Computed values

Task: estimate the MACE-MPA-0+D3(BJ) (machine-learned potential) result for orthorhombic YSeI in Pmmn (under biaxial strain of -3% in the (001) plane).
Answer: total energy per atom referenced to zero strain 14.41 meV atom⁻¹ and ⟨σ∥⟩ (tension positive) -2.261 GPa

Q: What does PBEsol give for tetragonal YbLa2O4I in P4/mmm (under biaxial strain of +2% in the (001) plane) (remark: 4f levels left out)?
A: The total energy per atom referenced to zero strain is 8.653 meV atom⁻¹ and the ⟨σ∥⟩ (tension positive) is 3.752 GPa.

Task: estimate the PBEsol result for monoclinic Sr3MoO6 in C2/m (under uniaxial strain of -2.25% in the [010] direction, other dimensions fixed).
Answer: total energy per atom referenced to zero strain 4.346 meV atom⁻¹ and stress along the uniaxial loading direction (positive for tension) -4.064 GPa

Task: estimate the r2SCAN result for orthorhombic RuGa2 in Fddd (ε_biax = +2.25% in the (001) plane, all other strains zero).
Answer: total energy per atom referenced to zero strain 14.99 meV atom⁻¹ and ⟨σ∥⟩ (tension positive) 7.485 GPa

Q: What does r2SCAN give for Pb3SnSTe3 in R3m (+2% uniaxial strain along [0001], other dimensions held)?
A: The total energy per atom referenced to zero strain is 1.040 meV atom⁻¹ and the stress along the uniaxial loading direction (positive for tension) is 0.595 GPa.

Task: estimate the PBEsol result for orthorhombic TiSiO4 in Pmmm (ε_biax = -3% in the (001) plane, all other strains zero).
Answer: total energy per atom referenced to zero strain 41.50 meV atom⁻¹ and ⟨σ∥⟩ (tension positive) -25.35 GPa

Task: estimate the MACE-MPA-0 (machine-learned potential) result for 1T-PdSe2 in P-3m1 (-2.4% uniaxial strain along [0001]).
Answer: total energy per atom referenced to zero strain 1.472 meV atom⁻¹ and stress along the uniaxial loading direction (positive for tension) -1.013 GPa

Task: estimate the PET-OMat-S+D3(BJ) (machine-learned potential) result for Ga4AlPAs4 in R3m (-1.5% biaxial strain in the (0001) plane).
Answer: total energy per atom referenced to zero strain 5.067 meV atom⁻¹ and ⟨σ∥⟩ (tension positive) -2.479 GPa